First-principles data

We ran DFT (PBEsol) on MgSn5 (space group P-62m, hexagonal) and found that its lattice constant a is 5.690 Å, its lattice constant c is 5.418 Å, its density is 6.754 g/cm³ and its mean distance to the nearest neighbour is 3.248 Å. When C49 ZrSi2 is calculated with WC, the density of states within about 0.2 eV of the Fermi level is 0.236 states/eV per atom.